{"compound": "triclinic C₄H₆N₂O₄", "space_group": "No. 2", "method": "HSE06+D3(BJ)", "remark": "doubtful: the k-points may have missed a band edge, or a crossing of bands", "calculated band gap [eV]": 4.7}
{"compound": "orthorhombic CrIn₂CaF₆", "space_group": "No. 59", "method": "HSE06", "high-frequency dielectric constant ε_∞": 3.14, "optical index n": 1.77, "Δn": 0.037, "reflectance R (hν < E_g)": 0.077, "high-frequency polarizability α_∞ [Å³ per formula unit]": 16.6}